First-principles data

| Formula | Space group | System | Theory | Remark | Highest Γ-point phonon frequency [cm⁻¹] |
|---|---|---|---|---|---|
| YAlN2 | P3m1, no. 156 | pressurized to 1.5 GPa | PET-OMAD-S (machine-learned potential) | without LO-TO splitting | 708 |
| TaN | I41md, no. 109 | - | PET-OMAD-S (machine-learned potential) | without LO-TO splitting | 545 |
| NbO | Pm-3m, no. 221 | - | PET-OMAD-S (machine-learned potential) | without LO-TO splitting | 481 |
| LuAu2ScO4 | P2/m | - | r2SCAN | without LO-TO splitting | 666 |